Calculated properties

We ran r²SCAN on hexagonal Hf3FeAl3Ge2 (P-62m, #189) and found that its electric field gradient V_zz at Al is -2.63 ×10²¹ V/m², its electric field gradient asymmetry η at the aluminum nucleus is 0.01, its size of the Al NMR quadrupolar coupling C_Q is 9.31 MHz, its highest Al NQR frequency is 2.79 MHz, its electric field gradient V_zz at Ge is -4.52 ×10²¹ V/m² and its electric field gradient asymmetry η at the germanium nucleus is 0.00.

When CoFeCrO4 (P4122) is calculated with r²SCAN+U, the electric field gradient V_zz at Co is -1.04 ×10²¹ V/m², the electric field gradient asymmetry η at the cobalt nucleus is 0.78, the size of the Co NMR quadrupolar coupling C_Q is 10.5 MHz, the highest Co NQR frequency is 2.11 MHz, the electric field gradient V_zz at Fe is -1.90 ×10²¹ V/m² and the electric field gradient asymmetry η at the iron nucleus is 0.11.

We ran r²SCAN on monoclinic CsCO2N6 (P21/c, #14) and found that its electric field gradient V_zz at Cs is -6.60 ×10²¹ V/m², its electric field gradient asymmetry η at the cesium nucleus is 0.50, its size of the Cs NMR quadrupolar coupling C_Q is 0.547 MHz, its highest Cs NQR frequency is 0.114 MHz, its electric field gradient V_zz at C is -1.46 ×10²¹ V/m² and its electric field gradient asymmetry η at the carbon nucleus is 0.49.

We ran r²SCAN on hexagonal Y3RhPd2In3 (P-62m, #189) and found that its electric field gradient V_zz at Rh is 4.87 ×10²¹ V/m², its electric field gradient asymmetry η at the rhodium nucleus is 0.00, its electric field gradient V_zz at Pd is 13.2 ×10²¹ V/m², its electric field gradient asymmetry η at the palladium nucleus is 0.00, its size of the Pd NMR quadrupolar coupling C_Q is 210 MHz and its highest Pd NQR frequency is 63.1 MHz.

When triclinic LaCoN3 (P-1, #2) is calculated with r²SCAN, the electric field gradient V_zz at La is 11.3 ×10²¹ V/m², the electric field gradient asymmetry η at the lanthanum nucleus is 0.42, the size of the La NMR quadrupolar coupling C_Q is 56.3 MHz, the highest La NQR frequency is 11.8 MHz, the electric field gradient V_zz at Co is 3.75 ×10²¹ V/m² and the electric field gradient asymmetry η at the cobalt nucleus is 0.68.

We ran r²SCAN+rVV10 on GaNb4Te6Se2 (Imm2) and found that its electric field gradient V_zz at Ga is -1.76 ×10²¹ V/m², its electric field gradient asymmetry η at the gallium nucleus is 0.66, its size of the Ga NMR quadrupolar coupling C_Q is 7.29 MHz, its highest Ga NQR frequency is 3.90 MHz, its electric field gradient V_zz at Se is -2.50 ×10²¹ V/m² and its electric field gradient asymmetry η at the selenium nucleus is 0.40.

When orthorhombic Nb5Mo (Cmmm, #65) is calculated with r²SCAN, the electric field gradient V_zz at Mo is 0.76 ×10²¹ V/m², the electric field gradient asymmetry η at the molybdenum nucleus is 0.73, the size of the Mo NMR quadrupolar coupling C_Q is 0.402 MHz and the highest Mo NQR frequency is 0.111 MHz.

When Ba3YZr2O9 (P-3m1) is calculated with r²SCAN, the electric field gradient V_zz at Y is -1.24 ×10²¹ V/m², the electric field gradient asymmetry η at the yttrium nucleus is 0.00, the electric field gradient V_zz at Zr is 0.47 ×10²¹ V/m², the electric field gradient asymmetry η at the zirconium nucleus is 0.00, the size of the Zr NMR quadrupolar coupling C_Q is 1.98 MHz and the highest Zr NQR frequency is 0.595 MHz.

When monoclinic GeAsSe (C2/m, #12) is calculated with r²SCAN+rVV10, the electric field gradient V_zz at Ge is 4.29 ×10²¹ V/m², the electric field gradient asymmetry η at the germanium nucleus is 0.70, the size of the Ge NMR quadrupolar coupling C_Q is 20.3 MHz, the highest Ge NQR frequency is 3.25 MHz, the electric field gradient V_zz at As is -11.7 ×10²¹ V/m² and the electric field gradient asymmetry η at the arsenic nucleus is 0.46.

When tetragonal Ta2CuZn (P4mm, #99) is calculated with r²SCAN, the electric field gradient V_zz at Cu is -1.07 ×10²¹ V/m², the electric field gradient asymmetry η at the copper nucleus is 0.00, the size of the Cu NMR quadrupolar coupling C_Q is 5.68 MHz, the highest Cu NQR frequency is 2.84 MHz, the electric field gradient V_zz at Zn is -2.01 ×10²¹ V/m² and the electric field gradient asymmetry η at the zinc nucleus is 0.00.

When monoclinic Fe2Co (C2/m, #12) is calculated with r²SCAN, the electric field gradient V_zz at Co is -1.35 ×10²¹ V/m², the electric field gradient asymmetry η at the cobalt nucleus is 0.01, the size of the Co NMR quadrupolar coupling C_Q is 13.7 MHz and the highest Co NQR frequency is 2.93 MHz.

When Y2Ni6Ga (C2/m) is calculated with r²SCAN, the electric field gradient V_zz at Y is 0.81 ×10²¹ V/m², the electric field gradient asymmetry η at the yttrium nucleus is 0.24, the electric field gradient V_zz at Ga is -6.27 ×10²¹ V/m², the electric field gradient asymmetry η at the gallium nucleus is 0.17, the size of the Ga NMR quadrupolar coupling C_Q is 25.9 MHz and the highest Ga NQR frequency is 13.0 MHz.

We ran r²SCAN on orthorhombic Gd2Co3Si5 (Ibam, #72) and found that its electric field gradient V_zz at Gd is 3.51 ×10²¹ V/m², its electric field gradient asymmetry η at the gadolinium nucleus is 0.12, its size of the Gd NMR quadrupolar coupling C_Q is 108 MHz and its highest Gd NQR frequency is 54.0 MHz.

When monoclinic Rb2CdZn2S4 (C2/m, #12) is calculated with r²SCAN+rVV10, the electric field gradient V_zz at Rb is -2.70 ×10²¹ V/m², the electric field gradient asymmetry η at the rubidium nucleus is 0.85, the size of the Rb NMR quadrupolar coupling C_Q is 8.70 MHz, the highest Rb NQR frequency is 4.84 MHz, the electric field gradient V_zz at Cd is 18.5 ×10²¹ V/m² and the electric field gradient asymmetry η at the cadmium nucleus is 0.09.

When rhombohedral Sn7SBr12 (R-3, #148) is calculated with r²SCAN+rVV10, the electric field gradient V_zz at S is 0.42 ×10²¹ V/m², the electric field gradient asymmetry η at the sulfur nucleus is 0.00, the size of the S NMR quadrupolar coupling C_Q is 0.704 MHz and the highest S NQR frequency is 0.352 MHz.

We ran r²SCAN+rVV10 on cubic Rb2UNpSe6 (Fm-3m, #225) and found that its electric field gradient V_zz at Rb is 0.00 ×10²¹ V/m², its electric field gradient V_zz at U is 0.00 ×10²¹ V/m², its electric field gradient V_zz at Np is 0.00 ×10²¹ V/m², its electric field gradient V_zz at Se is -2.33 ×10²¹ V/m² and its electric field gradient asymmetry η at the selenium nucleus is 0.00.

When tetragonal VW (P4/nmm, #129) is calculated with r²SCAN, the electric field gradient V_zz at V is 0.10 ×10²¹ V/m², the electric field gradient asymmetry η at the vanadium nucleus is 0.00, the size of the V NMR quadrupolar coupling C_Q is 0.130 MHz, the highest V NQR frequency is 0.028 MHz, the electric field gradient V_zz at W is -1.61 ×10²¹ V/m² and the electric field gradient asymmetry η at the tungsten nucleus is 0.00.

When orthorhombic Tl2GaCrF6 (Pmmn, #59) is calculated with r²SCAN+U, the electric field gradient V_zz at Cr is -0.76 ×10²¹ V/m², the electric field gradient asymmetry η at the chromium nucleus is 0.58, the size of the Cr NMR quadrupolar coupling C_Q is 2.74 MHz and the highest Cr NQR frequency is 1.45 MHz.

When tetragonal PdPtAgZn (P4mm, #99) is calculated with r²SCAN, the electric field gradient V_zz at Zn is -1.57 ×10²¹ V/m², the electric field gradient asymmetry η at the zinc nucleus is 0.00, the size of the Zn NMR quadrupolar coupling C_Q is 4.63 MHz and the highest Zn NQR frequency is 1.39 MHz.

We ran r²SCAN+U on monoclinic Zn2NiIrO6 (P21/c, #14) and found that its electric field gradient V_zz at Zn is -5.59 ×10²¹ V/m², its electric field gradient asymmetry η at the zinc nucleus is 0.18, its size of the Zn NMR quadrupolar coupling C_Q is 16.5 MHz, its highest Zn NQR frequency is 4.91 MHz, its electric field gradient V_zz at Ni is -4.34 ×10²¹ V/m² and its electric field gradient asymmetry η at the nickel nucleus is 0.12.

We ran r²SCAN on hexagonal NbMnSi (P-62m, #189) and found that its electric field gradient V_zz at Nb is -2.14 ×10²¹ V/m², its electric field gradient asymmetry η at the niobium nucleus is 0.06, its size of the Nb NMR quadrupolar coupling C_Q is 16.6 MHz, its highest Nb NQR frequency is 2.77 MHz, its electric field gradient V_zz at Mn is -0.87 ×10²¹ V/m² and its electric field gradient asymmetry η at the manganese nucleus is 0.44.

When tetragonal ScRh4PdGa2 (P4/mmm, #123) is calculated with r²SCAN, the electric field gradient V_zz at Pd is 0.27 ×10²¹ V/m², the electric field gradient asymmetry η at the palladium nucleus is 0.00, the size of the Pd NMR quadrupolar coupling C_Q is 4.23 MHz and the highest Pd NQR frequency is 1.27 MHz.

When Pb2ZrTiO6 (Cm) is calculated with r²SCAN, the electric field gradient V_zz at Zr is 5.28 ×10²¹ V/m², the electric field gradient asymmetry η at the zirconium nucleus is 0.28, the size of the Zr NMR quadrupolar coupling C_Q is 22.5 MHz, the highest Zr NQR frequency is 6.64 MHz, the electric field gradient V_zz at Ti is 5.11 ×10²¹ V/m² and the electric field gradient asymmetry η at the titanium nucleus is 0.90.

When monoclinic SrHf(PO4)2 (C2/m, #12) is calculated with r²SCAN, the electric field gradient V_zz at Sr is -6.05 ×10²¹ V/m², the electric field gradient asymmetry η at the strontium nucleus is 0.72, the size of the Sr NMR quadrupolar coupling C_Q is 44.6 MHz, the highest Sr NQR frequency is 7.12 MHz, the electric field gradient V_zz at Hf is -19.4 ×10²¹ V/m² and the electric field gradient asymmetry η at the hafnium nucleus is 0.38.

We ran r²SCAN+rVV10 on triclinic C9H9NO3S (P-1, #2) and found that its electric field gradient V_zz at N is -11.2 ×10²¹ V/m², its electric field gradient asymmetry η at the nitrogen nucleus is 0.11, its size of the N NMR quadrupolar coupling C_Q is 5.51 MHz, its highest N NQR frequency is 4.28 MHz, its electric field gradient V_zz at S is 5.23 ×10²¹ V/m² and its electric field gradient asymmetry η at the sulfur nucleus is 0.35.

We ran r²SCAN on rhombohedral Ti7Co6 (R-3m, #166) and found that its electric field gradient V_zz at Co is -2.88 ×10²¹ V/m², its electric field gradient asymmetry η at the cobalt nucleus is 0.57, its size of the Co NMR quadrupolar coupling C_Q is 29.2 MHz and its highest Co NQR frequency is 6.04 MHz.

When cubic Rb2Pb2(CO3)3 (I213, #199) is calculated with r²SCAN, the electric field gradient V_zz at C is 2.97 ×10²¹ V/m² and the electric field gradient asymmetry η at the carbon nucleus is 0.05.

When Sc12RuAl3 (P4/mmm) is calculated with r²SCAN, the electric field gradient V_zz at Ru is 7.95 ×10²¹ V/m², the electric field gradient asymmetry η at the ruthenium nucleus is 0.00, the size of the Ru NMR quadrupolar coupling C_Q is 88.5 MHz and the highest Ru NQR frequency is 26.5 MHz.

When tetragonal ordered TiFeCoGa0.5Al0.5 (P-4m2, #115) is calculated with r²SCAN, the electric field gradient V_zz at Fe is 0.009 ×10²¹ V/m², the electric field gradient asymmetry η at the iron nucleus is 0.89, the electric field gradient V_zz at Co is 0.19 ×10²¹ V/m², the electric field gradient asymmetry η at the cobalt nucleus is 0.88, the size of the Co NMR quadrupolar coupling C_Q is 1.93 MHz and the highest Co NQR frequency is 0.379 MHz.

We ran r²SCAN on Cr4RhIr3 (Pmma) and found that its electric field gradient V_zz at Rh is 5.36 ×10²¹ V/m² and its electric field gradient asymmetry η at the rhodium nucleus is 0.63.

When orthorhombic Mg2NiZn (Imm2, #44) is calculated with r²SCAN, the electric field gradient V_zz at Ni is -1.44 ×10²¹ V/m², the electric field gradient asymmetry η at the nickel nucleus is 0.15, the size of the Ni NMR quadrupolar coupling C_Q is 5.63 MHz, the highest Ni NQR frequency is 2.82 MHz, the electric field gradient V_zz at Zn is 2.63 ×10²¹ V/m² and the electric field gradient asymmetry η at the zinc nucleus is 0.17.

When jadarite NaLiHSiB3O8 is calculated with r²SCAN, the electric field gradient V_zz at Si is 0.30 ×10²¹ V/m² and the electric field gradient asymmetry η at the silicon nucleus is 0.53.